First-principles data

Crystal; Space group; Case; Theory; Result
LiVSiO4(010); Pnma; -; r2SCAN meta-GGA; surface ionization energy 4.36 eV
Ba5AuP2O; Cmc2_1; -; r²SCAN+rVV10; "shear modulus 12.2 GPa; Young's modulus 32.7 GPa; Poisson ratio 0.34; density 5.79 g/cm³; hydrostatic bulk modulus 32.3 GPa; universal anisotropy index 2.5"
MgGeO2(OH)2; Pm; -; HSE06+D3; calculated band gap 5.58 eV
Rb3Na2CuP2; P6_3/mmc; -; r²SCAN+rVV10; "energy above hull 18 meV/atom; cohesive energy 2.39 eV/atom; density 3.03 g/cm³"
CrHfAs2; P-3m1; +1% biaxial strain in the (0001) plane; N12; volume 17.0 Å³/atom
Bi4GeS7; P-3m1; -; HSE06+D3; calculated band gap 1.06 eV
lanthanum tungsten nitride (LaWN3); Pm; -; rev-vdW-DF2; volume 12.9 Å³/atom
triclinic niobium trisulphide; -; -; r²SCAN+rVV10; volume 19.2 Å³/atom